DFT results

Q: What does DFT (r2SCAN) give for Co1 Si1 Ti1 (space group Pnma)?
A: The magnetic moment per formula unit is 0.84 μB.

Q: What does DFT (r2SCAN) give for C2 Er2 La1 N1 (space group P-3m1) (remark: another spin order may be lower)?
A: The total spin moment is 7.72 μB per formula unit.

Q: What does rVV10 give for UO2Br (space group Cmcm) (remark: other calculations of this phase find no net moment)?
A: The net moment per formula unit is 1.0 μB.

Q: What does DFT (PBE) give for B2 iron monoaluminide (remark: other calculations of this phase find no net moment)?
A: The magnetic moment is 0.73 μB/formula unit.

Task: estimate the vdW-DF-cx result for pyrite-type manganese ditelluride (space group Pa-3) (remark: in its own antiferromagnetic order).
Answer: net magnetic moment 0.00 μB/formula unit

Q: What does DFT (r2SCAN) give for Hg1 O6 Ta2 (space group Fm-3m)?
A: The net moment per formula unit is 0.00 μB.

Q: What does DFT (r2SCAN) give for La1 O6 Re1 Ta1 (space group P-4n2)?
A: The net moment is 0.00 μB/formula unit.

Q: What does TM give for Co2 Ir1 Nb1 (space group Fm-3m) (remark: another spin order may be lower)?
A: The net magnetic moment is 3.37 μB/formula unit.

Task: estimate the hybrid DFT (HSE06) result for Mn2Fe3 (space group C2/m) (remark: another spin order may be lower).
Answer: total magnetic moment per formula unit 16.84 μB

Q: What does DFT (r2SCAN) give for S2 Se1 Tb2 (space group Immm) (remark: 4f moments left out)?
A: The total magnetic moment is 0.00 μB per formula unit.

Q: What does DFT (PBEsol) give for Rh2As (space group Pnma)?
A: The magnetic moment per formula unit is 0.00 μB.

Q: What does DFT (r2SCAN) give for Ni1 P1 Y1 (space group I4_1md)?
A: The total magnetic moment is 0.00 μB per formula unit.

Task: estimate the DFT (r2SCAN) result for B1 O3 Rh1 (space group R-3c).
Answer: net magnetic moment 0.00 μB/formula unit

Task: estimate the DFT (r2SCAN) result for Al1 B4 (space group Pnma).
Answer: magnetic moment 0.00 μB per formula unit

Task: estimate the OFR2 result for Au8 Mo1 (space group I4/mmm) (remark: another spin order may be lower).
Answer: total magnetic moment per formula unit 3.20 μB

Q: What does r²SCAN+rVV10 give for Mg3ZnTe4 (space group P-4m2)?
A: The total magnetic moment per formula unit is 0.00 μB.

Q: What does r²SCAN+rVV10 give for C4 S1 Sr5 (space group Cm)?
A: The net moment per formula unit is 0.83 μB.

Task: estimate the DFT (r2SCAN) result for La1 O6 Os1 Ti1 (space group Cmm2).
Answer: magnetic moment 0.00 μB per formula unit

Task: estimate the DFT (PBEsol) result for Mn3 Rh4 V1 (space group Im-3m).
Answer: total spin moment 13.47 μB/formula unit

Task: estimate the r²SCAN+rVV10 result for Cl1 K1 Rb1 (space group P4/nmm).
Answer: total spin moment 0.00 μB/formula unit

Task: estimate the hybrid DFT (HSE06) result for Ga(SeO4)F (space group Pnma).
Answer: magnetic moment per formula unit 0.00 μB

Q: What does DFT (r2SCAN) give for C2H7B7P2ICl (space group P2_1/c)?
A: The total magnetic moment is 0.00 μB/formula unit.

Task: estimate the DFT (r2SCAN) result for Ba2 Cl1 P1 (space group R-3m).
Answer: magnetic moment 0.00 μB/formula unit

Q: What does r²SCAN0 give for Lu2 O5 Zr1 (space group Cmc2_1)?
A: The magnetic moment is 0.00 μB per formula unit.